tetragonal calcium dicarbide [#139]; PET-OMAD-S (machine-learned potential); cell volume V (Z = 2) 92.45 Å³